Calculated properties

| Compound | Space group | Method | Sommerfeld coefficient [mJ/(mol K²)] |
|---|---|---|---|
| tetragonal Sc2ZrPd | P4/mmm | PBEsol+DMFT | 12.416 |